DFT results

formula; theory; remark; result; expt.
molybdenum diselenide (0001) [P63/mmc] with a BaAgP(0001) [P63/mmc] overlayer; r²SCAN+rVV10 with HSE06 band edges; -; "valence-band offset (BaAgP minus MoSe2) 1.02 eV; conduction-band offset (BaAgP minus MoSe2) 0.358 eV"; -
niobium pentoxide (100) [C2/c] with a RbO(011) [Immm] overlayer; r²SCAN+rVV10 with HSE06 band edges; -; "valence-band offset (RbO minus Nb2O5) 3.28 eV; conduction-band offset (RbO minus Nb2O5) 2.67 eV"; -
zinc sulfide (110) [F-43m] with a BaHfN2(001) [P4/nmm] overlayer; r²SCAN+rVV10 with HSE06 band edges; -; "valence-band offset (BaHfN2 minus ZnS) 3.10 eV; conduction-band offset (BaHfN2 minus ZnS) 1.84 eV"; -
Fm-3m LiF(100) on Pm-3m SrZrO3(100); r²SCAN+rVV10 with HSE06 band edges; -; "valence-band offset (LiF minus SrZrO3) -3.26 eV; conduction-band offset (LiF minus SrZrO3) 3.74 eV"; -
beryllium selenide (110) [F-43m] with a silica(001) [P41212] overlayer; r²SCAN+rVV10 with HSE06 band edges; -; "valence-band offset (SiO2 minus BeSe) -2.98 eV; conduction-band offset (SiO2 minus BeSe) 1.24 eV"; -
RbSmO2(10-14) [R-3m] with a calcium stannate (100) [Pnma] overlayer; r²SCAN+rVV10 with HSE06 band edges; 4f levels left out; "valence-band offset (CaSnO3 minus RbSmO2) -0.87 eV; conduction-band offset (CaSnO3 minus RbSmO2) -1.54 eV"; -
lanthanum oxide (110) [Ia-3] with an antimony selenide (100) [Pnma] overlayer; r²SCAN+rVV10 with HSE06 band edges; -; "valence-band offset (Sb2Se3 minus La2O3) 1.61 eV; conduction-band offset (Sb2Se3 minus La2O3) -1.96 eV"; -
I-42d ZnGeAs2(110) on Fd-3m Ge(110); r²SCAN+rVV10; not checked against measurements; "valence-band offset (ZnGeAs2 minus Ge) -0.42 eV; conduction-band offset (ZnGeAs2 minus Ge) -0.19 eV"; -
Fm-3m MgO(100) on Pm-3m BaSnO3(100); r²SCAN+rVV10 with HSE06 band edges; -; "valence-band offset (MgO minus BaSnO3) 0.159 eV; conduction-band offset (MgO minus BaSnO3) 4.27 eV"; -
lanthanum aluminate (110) [Pm-3m] with a boron phosphide (110) [F-43m] overlayer; r²SCAN+rVV10 with HSE06 band edges; -; "valence-band offset (BP minus LaAlO3) 3.03 eV; conduction-band offset (BP minus LaAlO3) 0.11 eV"; -
zinc germanium phosphide (110) [I-42d] with a gallium phosphide (110) [F-43m] overlayer; r²SCAN+rVV10 with dielectric-dependent hybrid r²SCAN band edges; not checked against measurements; "valence-band offset (GaP minus ZnGeP2) -0.15 eV; conduction-band offset (GaP minus ZnGeP2) 0.28 eV"; -
Ba2BiSbO6(11-20) [R-3] with an AlInAs2(112) [P-4m2] [zincblende (110)] overlayer; r²SCAN+rVV10 with HSE06 band edges; -; valence-band offset (AlInAs2 minus Ba2BiSbO6) 0.96 eV; -
InGaP2(112) [P-4m2] [zincblende (110)] with a cadmium germanium arsenide (110) [I-42d] overlayer; HSE06; not checked against measurements; "valence-band offset (CdGeAs2 minus InGaP2) 0.43 eV; conduction-band offset (CdGeAs2 minus InGaP2) -0.91 eV"; -
magnesium fluoride (100) [P42/mnm] with a rubidium oxide (100) [Fm-3m] overlayer, lattice match 3; r²SCAN+rVV10 with HSE06 band edges; -; "valence-band offset (Rb2O minus MgF2) 8.23 eV; conduction-band offset (Rb2O minus MgF2) 1.35 eV"; -
InGaN2(010) [Pmc21] [wurtzite (10-10)] with a silica(110) [I-42d] overlayer; r²SCAN+rVV10 with HSE06 band edges; -; "valence-band offset (SiO2 minus InGaN2) -2.97 eV; conduction-band offset (SiO2 minus InGaN2) 3.27 eV"; -
gallium phosphide (111)A [F-43m] with a gallium arsenide (111)B [F-43m] overlayer, lattice match 4; HSE06; not checked against measurements; valence-band offset (GaAs minus GaP) 0.66 eV; -
InGaSb2(112) [P-4m2] [zincblende (110)] with a Sm2O2Te(103) [I4/mmm] overlayer; r²SCAN+rVV10 with HSE06 band edges; 4f levels left out; "valence-band offset (Sm2O2Te minus InGaSb2) -1.21 eV; conduction-band offset (Sm2O2Te minus InGaSb2) 0.70 eV"; -
praseodymium oxybromide (001) [P4/nmm] with a Sr3Sn2O7(100) [Cmcm] overlayer; r²SCAN+rVV10 with HSE06 band edges; 4f levels left out; "valence-band offset (Sr3Sn2O7 minus PrOBr) 2.18 eV; conduction-band offset (Sr3Sn2O7 minus PrOBr) 0.93 eV"; -
Fm-3m Rb2S(111) on P-3m1 Pr2O2Se(0001); r²SCAN+rVV10 with HSE06 band edges; 4f levels left out; "valence-band offset (Rb2S minus Pr2O2Se) 0.30 eV; conduction-band offset (Rb2S minus Pr2O2Se) 0.26 eV"; -
magnesium fluoride (100) [P42/mnm] with a barium disilicate (100) [Pnma] overlayer; r²SCAN+rVV10 with HSE06 band edges; -; "valence-band offset (BaSi2O5 minus MgF2) 4.84 eV; conduction-band offset (BaSi2O5 minus MgF2) 1.89 eV"; -
tungsten diselenide (0001) [P63/mmc] with a barium zinc fluoride (010) [Cmc21] overlayer; r²SCAN+rVV10 with HSE06 band edges; -; "valence-band offset (BaZnF4 minus WSe2) -4.13 eV; conduction-band offset (BaZnF4 minus WSe2) 1.62 eV"; -
distrontium silicide (100) [Pnma] with a gallium nitride (10-10) [P63mc] overlayer; r²SCAN+rVV10 with HSE06 band edges; -; "valence-band offset (GaN minus Sr2Si) -2.37 eV; conduction-band offset (GaN minus Sr2Si) 0.04 eV"; -
boron arsenate (100) [I-4] with a praseodymium bromide (11-20) [P63/m] overlayer; r²SCAN+rVV10 with HSE06 band edges; 4f levels left out; "valence-band offset (PrBr3 minus BAsO4) 3.71 eV; conduction-band offset (PrBr3 minus BAsO4) 1.27 eV"; -
hafnium oxide (101) [P42/nmc] with a Na2PtO2(011) [Immm] overlayer; r²SCAN+rVV10 with HSE06 band edges; -; "valence-band offset (Na2PtO2 minus HfO2) 3.20 eV; conduction-band offset (Na2PtO2 minus HfO2) 0.0892 eV"; -
cadmium sulfide (11-20) [P63mc] with an YCuS2(100) [Pnma] overlayer; r²SCAN+rVV10 with HSE06 band edges; -; "valence-band offset (YCuS2 minus CdS) 0.449 eV; conduction-band offset (YCuS2 minus CdS) 0.909 eV"; -
P-4m2 AlInAs2(112) [zincblende (110)] on I-42d CuInSe2(110), fit 2; r²SCAN+rVV10 with dielectric-dependent hybrid r²SCAN band edges; not checked against measurements; "valence-band offset (AlInAs2 minus CuInSe2) 0.03 eV; conduction-band offset (AlInAs2 minus CuInSe2) 0.84 eV"; -
gallium oxide (01-12) [R-3c] with a hafnium oxide (010) [Pbca] overlayer; r²SCAN+rVV10 with HSE06 band edges; -; "valence-band offset (HfO2 minus Ga2O3) 0.49 eV; conduction-band offset (HfO2 minus Ga2O3) 1.86 eV"; "the interface of Ga2O3 with HfO2: valence band offset = 0.5 eV (HfO2's edge is the higher, Ga2O3 is beta phase); the interface of HfO2 with Ga2O3 (β): conduction band offset = 1.3 eV (HfO2's edge is the higher, 298 K, 40 nm HfO2 film on Ga2O3, assuming HfO2 tunnelling mass 0.11, Fowler-Nordheim tunnelling)"
P-4m2 HgCdTe2(100) [zincblende (110)] on Pnma YScO3(001); r²SCAN+rVV10 with HSE06 band edges; -; "valence-band offset (HgCdTe2 minus YScO3) 2.22 eV; conduction-band offset (HgCdTe2 minus YScO3) -3.65 eV"; -
I41/amd NbBO4(100) on F-43m GaAs(110); r²SCAN+rVV10 with HSE06 band edges; -; "valence-band offset (NbBO4 minus GaAs) -3.43 eV; conduction-band offset (NbBO4 minus GaAs) -0.429 eV"; -
I-42d CuAlS2(110) on F-43m CdTe(110); r²SCAN+rVV10 with HSE06 band edges; -; "valence-band offset (CuAlS2 minus CdTe) -0.622 eV; conduction-band offset (CuAlS2 minus CdTe) 1.22 eV"; -
yttrium oxide (110) [Ia-3] with an InGaSb2(112) [P-4m2] [zincblende (110)] overlayer; r²SCAN+rVV10 with HSE06 band edges; -; "valence-band offset (InGaSb2 minus Y2O3) 3.11 eV; conduction-band offset (InGaSb2 minus Y2O3) -2.46 eV"; -
I4/mmm Na2HgO2(001) on P-421m AgYTe2(001); r²SCAN+rVV10 with HSE06 band edges; -; "valence-band offset (Na2HgO2 minus AgYTe2) -1.08 eV; conduction-band offset (Na2HgO2 minus AgYTe2) 0.27 eV"; -